DFT results

Q: What does r2SCAN+U give for monoclinic calcium manganese oxide CaMn$_2$O$_6$ [C2/m]?
A: The calculated band gap is 0.56 eV.

Task: estimate the GGA-PBEsol result for a (110)-oriented surface of tetragonal intermetallic WIr$_2$Al [P4/mmm] (4.0 Å slab).
Answer: calculated band gap 0.00 eV

Task: estimate the HSE06 result for tetragonal sodium scandium vanadium fluoride NaScVF$_6$ [P4$_2$nm].
Answer: calculated band gap 3.76 eV

Task: estimate the GGA-PBEsol result for a (110)-oriented surface of tetragonal intermetallic Rh$_4$Co [I4/m] (4.2 Å slab).
Answer: calculated band gap 0.00 eV

Q: What does HSE06 give for CaYb(CN2)Br2 [Cm]?
A: The calculated band gap is 3.08 eV.

Q: What does HSEsol give for orthorhombic intermetallic LaAu$_2$Pt$_3$ [Cmmm]?
A: The calculated band gap is 0.00 eV.

Task: estimate the HSE06+D3(BJ) result for monoclinic POFCl$_2$ [P2$_1$/c].
Answer: calculated band gap 7.00 eV

Q: What does HSE06 give for monoclinic BaSb$_2$O$_4$ [C2/m]?
A: The calculated band gap is 4.07 eV.

Task: estimate the HSE06 result for tetragonal francium potassium bromide Fr$_4$KBr$_5$ [I4/m].
Answer: calculated band gap 5.03 eV

Q: What does B1WC give for rhombohedral ordered Mg$_{0.5}$Cd$_{0.5}$S [R3m] (+1% [0001] uniaxial strain, lateral dimensions fixed)?
A: The calculated band gap is 2.81 eV.

Task: estimate the r²SCAN result for GeTaN3 [I-4m2].
Answer: calculated band gap 0.00 eV

Q: What does HSE06 give for tetragonal intermetallic Sc$_3$RuAg$_2$ [P4/mmm] (+1% [001] uniaxial strain)?
A: The calculated band gap is 0.00 eV.

Q: What does r2SCAN+U give for brownmillerite Ca$_2$MnFeO$_5$?
A: The calculated band gap is 1.36 eV.

Task: estimate the HSE06 result for tetragonal AgAlSiS$_4$ [I-4].
Answer: calculated band gap 4.03 eV

As measured, SiC (4H) at ambient pressure has a band gap of 3.2 eV (approximate value).
Q: What does LDA give for orthorhombic SiC (silicon carbide) [I2$_1$2$_1$2$_1$] (20 GPa)?
A: The calculated band gap is 0.00 eV.

Task: estimate the TASK result for C10H8BrAs3O2 [P21/m].
Answer: calculated band gap 2.07 eV

Task: estimate the MVS result for LaPdAuSn2 [P4/nmm] (-0.75% uniaxial strain along [110]).
Answer: calculated band gap 0.00 eV

Task: estimate the HSE06 result for orthorhombic K$_2$RuONBr$_5$ [Pnma].
Answer: calculated band gap 3.11 eV

Q: What does HSE06 give for monoclinic Na$_3$Mn$_2$SbS$_6$ [C2/m]?
A: The calculated band gap is 1.19 eV.

Q: What does HSE06 give for a random alloy of Ca2Ga0.214Al1.786O5 [Ima2]?
A: The calculated band gap is 5.17 eV.

Q: What does HSE06 give for orthorhombic calcium magnesium bismuth arsenide Ca$_2$MgBiAs [Cmc2$_1$]?
A: The calculated band gap is 1.11 eV.

Task: estimate the GGA-PBEsol result for LaFePtB2 [F222] (remark: doubtful: it relaxed to a cell whose proportions differ from the given one's by over 8%).
Answer: calculated band gap 0.00 eV

Task: estimate the HSE06 result for monoclinic AgSb$_2$O$_6$ [C2/m].
Answer: calculated band gap 1.91 eV

Q: What does HSE06 give for orthorhombic manganese zirconium tin selenide MnZrSnSe$_3$ [Cmcm]?
A: The calculated band gap is 0.00 eV.

Task: estimate the r²SCAN result for C14 VBe$_2$.
Answer: calculated band gap 0.00 eV

Task: estimate the r²SCAN result for orthorhombic plutonium platinum germanide PuPtGe [Imm2].
Answer: calculated band gap 0.00 eV

Q: What does HSE06 give for triclinic Hg$_6$TeSe$_5$ [P1]?
A: The calculated band gap is 0.98 eV.

Q: What does AM05 give for rhombohedral iridium cobalt silicide IrCoSi$_4$ [R-3m]?
A: The calculated band gap is 0.00 eV.

Task: estimate the DD-RSH-CAM result for CsCaSb [P4/nmm].
Answer: calculated band gap 2.46 eV

Task: estimate the r²SCAN result for monoclinic Bi$_2$TeO$_6$ [P2$_1$/c].
Answer: calculated band gap 4.07 eV

Q: What does HSE06 give for monoclinic K$_2$UO$_2$Br$_4$ [C2/m]?
A: The calculated band gap is 3.46 eV.

Q: What does GGA-PBEsol give for Mg2Zn3S4Se [Imm2]?
A: The calculated band gap is 2.16 eV.